Calculated properties

Compound	Symmetry	Method	Result
manganese(II) telluride	P6_3/m	GGA-PBEsol	unit cell volume (Z = 6) 267.8 Å³
Ti4Rh	R-3m	r2SCAN meta-GGA	volume of the conventional unit cell (hexagonal axes, 15 atoms) 238.5 Å³
CsNiAcF6	Imma	r²SCAN+U	volume of the unit cell (Z = 4) 652.7 Å³
Fe2Mn	I4/mmm	PET-OMat-S (machine-learned potential)	unit-cell volume 66.68 Å³; number of formula units Z 2
rutile germanium oxide	-	rev-vdW-DF2	cell volume (Z = 2) 57.36 Å³
Gd2NbO5	Pnma	r2SCAN meta-GGA	unit cell volume (32 atoms) 464.0 Å³
BaCaGe	Pnma	r2SCAN meta-GGA	unit cell volume 400.1 Å³; number of formula units Z 4; volume per atom 33.34 Å³
NbPd4	I4/m	PET-OMat-S (machine-learned potential)	unit-cell volume 156.4 Å³; number of atoms in the cell 10